{"compound": "LaMg2AgAu4", "space_group": "R-3m", "method": "r2SCAN meta-GGA", "E_hull [meV per atom]": 93, "cohesive energy (E_coh) [eV atom⁻¹]": 3.56, "total DOS at the Fermi energy [per eV per atom]": 0.41, "γ_band [mJ/(mol K²)]": 7.76, "density ρ [g cm⁻³]": 10.79, "formation energy with SOC [eV atom⁻¹]": -0.576}
{"compound": "Y3Bi2P", "space_group": "P-3m1", "method": "r2SCAN+rVV10", "E_hull [meV per atom]": 47, "cohesive energy (E_coh) [eV atom⁻¹]": 4.95, "total DOS at the Fermi energy [per eV per atom]": 0.16, "γ_band [mJ/(mol K²)]": 2.34, "density ρ [g cm⁻³]": 7.07, "formation energy with SOC [eV atom⁻¹]": -1.336}
{"compound": "Nb₂Ta₃W", "space_group": "P2₁/m, monoclinic", "method": "r2SCAN meta-GGA", "E_hull [meV per atom]": 23, "cohesive energy (E_coh) [eV atom⁻¹]": 7.47, "total DOS at the Fermi energy [per eV per atom]": 1.12, "γ_band [mJ/(mol K²)]": 15.90, "density ρ [g cm⁻³]": 14.32, "formation energy with SOC [eV atom⁻¹]": -0.017}
{"compound": "H₃Li₄O₁₆P₄V₂", "space_group": "P1, triclinic", "method": "r2SCAN+U", "E_hull [meV per atom]": 23, "total DOS at the Fermi energy [per eV per atom]": 0.30, "γ_band [mJ/(mol K²)]": 20.9, "density ρ [g cm⁻³]": 2.90}
{"compound": "AlAu₄Zr₅", "space_group": "P4/mmm, tetragonal", "method": "r2SCAN meta-GGA", "E_hull [meV per atom]": 71, "cohesive energy (E_coh) [eV atom⁻¹]": 5.10, "total DOS at the Fermi energy [per eV per atom]": 0.91, "γ_band [mJ/(mol K²)]": 21.5, "density ρ [g cm⁻³]": 10.84}
{"compound": "Y2MnFe", "space_group": "R3m", "method": "r2SCAN+rVV10", "E_hull [meV per atom]": 219, "cohesive energy (E_coh) [eV atom⁻¹]": 4.09, "total DOS at the Fermi energy [per eV per atom]": 0.76, "γ_band [mJ/(mol K²)]": 7.20, "density ρ [g cm⁻³]": 5.05}
{"compound": "ZrTi3In3", "space_group": "P63/m", "method": "r2SCAN meta-GGA", "E_hull [meV per atom]": 93, "cohesive energy (E_coh) [eV atom⁻¹]": 4.06, "total DOS at the Fermi energy [per eV per atom]": 0.62, "γ_band [mJ/(mol K²)]": 10.29, "density ρ [g cm⁻³]": 6.87}
{"compound": "CrIrRh₂", "space_group": "Amm2, orthorhombic", "method": "r2SCAN meta-GGA", "E_hull [meV per atom]": 27, "cohesive energy (E_coh) [eV atom⁻¹]": 5.53, "total DOS at the Fermi energy [per eV per atom]": 0.94, "γ_band [mJ/(mol K²)]": 8.84, "density ρ [g cm⁻³]": 13.77, "formation energy with SOC [eV atom⁻¹]": -0.163}